DFT results

PET-MAD-S 1.6 (machine-learned potential) run on PdAu2Sn4 intermetallic [R-3m, no. 166], uniaxial [0001] strain of +3%, laterally clamped finished: min. optical phonon freq. at Γ (imag. as negative) = 25.56 cm⁻¹
GGA-PBEsol run on PdAuCu3 intermetallic [C2/c, no. 15], (001) slab, 6.5 Å thin film finished: near-Fermi-level density of states (DOS, window half-width ≈ 0.2 eV) = 0.316 states/eV per atom
r2SCAN meta-GGA run on potassium nickel neptunium oxide (K2NiNp3O12) [C2/m, no. 12] finished: heat of formation = -2.5 eV atom⁻¹
r2SCAN+rVV10 run on cesium zinc scandium sulfide (CsZnScS3) [Cmcm, no. 63] finished: incompressibility = 38 GPa
PET-MAD-S 1.6 (machine-learned potential) run on rock-salt AgF [Fm-3m, no. 225], (001) slab, 4.9 Å thin film finished: surface formation energy = 0.4 J m⁻²
r2SCAN meta-GGA run on La3Fe7Al2 intermetallic [R-3m, no. 166] finished: magnetic moment = 0.0 μB/atom
GGA-PBEsol run on NiCu5Al6 intermetallic [Cmmm, no. 65], (010) slab, 12.3 Å thin film (remark: doubtful: the k-mesh, or the interpolation on it, may be too coarse) finished: WF = 4.6 eV
r2SCAN+U+rVV10 run on W2NCl8 [P-1, no. 2] finished: constant-volume specific heat (Cv, 298 K) = 0.369 kJ/(kg K)